Simulation summary

Within r2SCAN, monoclinic Ba-Au-Zn compound Ba3Au8Zn3 [C2/m, no. 12] is found to have a g(EF) of 0.33 per eV per atom.
Within r2SCAN, trigonal Cu2GeSe3 [P31m, no. 157] is found to have a g(EF) of 0.44 per eV per atom.
Within r2SCAN, tetragonal Ca-La-Y-Ru compound CaLaY2Ru [P4/mmm, no. 123] is found to have a g(EF) of 0.75 per eV per atom.
Within r2SCAN+U, monoclinic CrP2O7 [C2, no. 5] is found to have a g(EF) of 0.068 per eV per atom.
Within r2SCAN, hexagonal Ca-Ag-Al compound CaAg6Al4 [P-6m2, no. 187] is found to have a g(EF) of 0.35 per eV per atom.
monoclinic lithium scandium iridium oxide (Li2ScIrO6) [P2_1/c, no. 14] was studied in r2SCAN, where its g(EF) equals 0.24 per eV per atom.
monoclinic hafnium vanadium selenide (HfV2Se6) [C2/m, no. 12] was studied in r2SCAN+rVV10, where its g(EF) equals 0.27 per eV per atom.
orthorhombic Mg-Ru-In compound Mg2RuIn [Imm2, no. 44] was studied in r2SCAN, where its g(EF) equals 0.22 per eV per atom.
orthorhombic Y-Cu-Al compound Y6CuAl5 [Cmmm, no. 65] was studied in r2SCAN, where its g(EF) equals 0.45 per eV per atom.
Within r2SCAN, Ba3MgAg2 [P4/mmm] is found to have a g(EF) of 0.91 per eV per atom.
tetragonal Ni-Zn-Ga compound Ni3ZnGa2 [P4/mmm, no. 123] was studied in r2SCAN, where its g(EF) equals 0.46 per eV per atom.
Ti2CoIr2CuAl2 [P-4m2] was studied in r2SCAN, where its g(EF) equals 0.55 per eV per atom.